Calculated properties

We ran r2SCAN on Cu1 Mn2 O1 Ti3 (Fd-3m, No. 227) and found that its density is 6.04 g/cm³, its cohesive energy is 4.78 eV/atom and its states at Fermi level is 0.69 per eV per atom.
In the lab, CuAl (η, C2/m) shows a density of 5.31 g/cm³. We ran r2SCAN on CuAl (P4/nmm) (remark: elastically unstable) and found that its density is 5.67 g/cm³.
We ran r2SCAN+rVV10 on amorphous Se0.45As0.19Si0.18Te0.18 (remark: a learned potential made the glass) and found that its density is 4.10 g/cm³.
We ran PBEsol on Fe6 Ge1 Ni1 (P4/mmm, No. 123) and found that its density is 8.542 g/cm³, its mean distance to the nearest neighbour is 2.456 Å, its lattice constant a is 3.780 Å and its mean distance from the Ni site to its 8 nearest neighbours is 2.444 Å.
We ran r2SCAN on Fe5 Mn1 Si4 (C2/m, No. 12) and found that its density is 7.14 g/cm³, its energy above competing phases is 32 meV/atom, its cohesive energy is 4.78 eV/atom and its states at Fermi level is 0.20 per eV per atom.
When Ag3 S4 Tl1 Zr1 (P-43m, No. 215) (-1% biaxial strain in the (001) plane) is calculated with HSE06, the density is 4.996 g/cm³, the mean distance to the nearest neighbour is 2.551 Å, the shortest distance from Ag to its first shell of neighbours is 2.628 Å, the longest distance from Ag to its first shell of neighbours is 2.644 Å and the strain normal to the (001) plane is 0.806 %.
We ran r2SCAN on TlNiTi2S6 (P-31m) and found that its density is 3.84 g/cm³, its energy above competing phases is 64 meV/atom, its cohesive energy is 4.41 eV/atom and its states at Fermi level is 0.43 per eV per atom.
When F2 Ru1 S1 (R-3m, No. 166) is calculated with r2SCAN+rVV10, the density is 5.07 g/cm³, the energy above competing phases is 145 meV/atom and the cohesive energy is 4.23 eV/atom.